MnFeGaO4 [Imma] by r2SCAN+U -> mean electron effective mass 2.60 m_e
MgBeZn2Te4 [R3m] by MACE-MPA-0 (machine-learned potential) -> lowest optical phonon at the zone centre (negative if imaginary) 33.59 cm⁻¹
Cs3PrTb2S6 [C2/m] by r2SCAN+rVV10 (remark: 4f levels left out) -> computed least direct gap 2.67 eV
Zr4O2SbS [P-6m2] by WC -> density of states within about 0.2 eV of the Fermi level 0.515 states/eV per atom
Sr2Cu3AgSb4 [P-4m2] by r²SCAN -> unscreened plasma energy of free electrons 4.39 eV, least unscreened plasma energy over polarisations 2.37 eV, lowest plasmon 13.11 eV, sunlight absorbed by an opaque piece 50 %, daylight through a 10 nm film 33 %, width of hyperbolic range 0.59 eV
rhombohedral Y2C(0001)/monoclinic TaTe2(20-1) stack by r2SCAN+rVV10 -> work of separation 2.54 J/m², shortest distance across 3.06 Å, contact potential -1.07 eV
TiSn2 [P6222] by HSE -> net magnetic moment 0.0 μB/atom
CaFeIrP2 [I-4m2] by r²SCAN (remark: metallic, and in good metals electrons carry most of the heat) -> bulk over shear modulus 1.53, longitudinal sound speed 4.60 km/s, transverse sound speed 2.71 km/s, mean sound speed 3.01 km/s, Debye temperature 358 K, minimum lattice thermal conductivity 0.89 W/(m K)
CuCoRhF6 [P312] by PBEsol+U -> net magnetic moment 0.3 μB/atom
Li4TaO5 [I4/m], (110) surface plane, terminated by Li over O by r²SCAN -> tensile surface stress averaged over directions 1.0 N/m
CoNi2Pt [P4/mmm] by r²SCAN -> interband ε2 (3 eV) 15, interband ε2 (5 eV) 5.8
Th3P4-type Th3As4 by r²SCAN -> volume 25 Å³/atom
MnRhZnGa [F-43m] by r²SCAN -> absorption of a small sphere in water (400 to 700 nm) 20 μm²/μm³, absorption of a small sphere in water (700 to 1350 nm) 9.8 μm²/μm³
Au4AgSn [C2/m], (100) surface, 9.6 Å film by HISS (remark: doubtful: it includes the strain energy of another functional's geometry) -> surface energy 0.7 J/m2
Fr4AuBr3 [Cmmm] by PET-MAD-S 1.6 (machine-learned potential) -> bulk modulus 12 GPa
HgGa2Po4 [I-4] by HSE -> computed band gap 0.4 eV
Ti3AlB4 [Pmmm] by r²SCAN -> formation energy -0.9 eV/atom
RbGdZnSe3 [Cmcm] by r2SCAN+rVV10 -> electron mass (along a) 2.8 m_e, electron mass (along c) 4.5 m_e, electron mass (along b) 12 m_e
BaCa(BO3)F [Cm] by HSE -> computed least direct gap 5.70 eV, computed band gap with spin-orbit coupling 5.64 eV
CdInGaSe2Te2 [C2], +2.4% uniaxial deformation along [001], cell otherwise fixed by r²SCAN (remark: without LO-TO splitting) -> highest zone-center phonon frequency 234 cm-1
ordered NaI0.2Cl0.8 [I4/m] by r2SCAN+rVV10 -> mean Bader charge (Na) 0.88 e, mean Bader charge (I) -0.82 e, mean Bader charge (Cl) -0.89 e
cubic CuCl(110)/tetragonal CuAlS2(110) stack by r2SCAN+rVV10 -> work of separation 0.913 J/m², shortest distance across 2.16 Å, interface dipole -0.615 eV
AuIn3Ga3Ge2 [P-62m] by r²SCAN -> states at Fermi level with spin-orbit coupling 0.34 per eV per atom
amorphous Si75K25 oxide by r2SCAN+rVV10 (remark: a learned potential made the glass; the cells have voids; this method failed its lab check; its conductivities tend to be low) -> Allen-Feldman thermal conductivity at 300 K 0.653 W/(m K), thermal diffusivity at 300 K 0.407 mm²/s